We ran r2SCAN meta-GGA on SrB2S3O13 (space group Pnma) and found that its quadrupole coupling size (B) is 0.686 MHz and its highest NQR line (B) is 0.348 MHz. We ran r2SCAN meta-GGA on Hf2Au8Al (space group Immm, no. 71) and found that its quadrupole coupling size (Al) is 14.0 MHz and its highest NQR line (Al) is 4.11 MHz.